DFT results

amorphous Al12.7Si11.9Ba9.3B8.5O43.2N14.4
functional: r²SCAN+rVV10
remark: a learned potential made the glass
average bond length: 2.111 angstrom
formation energy: -2.564 eV/atom